## Zn₂BVAs₄ [I4̄]
GGA-PBEsol results
volume of the conventional unit cell: 310.8 Å³
number of formula units Z: 2
volume per atom: 19.43 Å³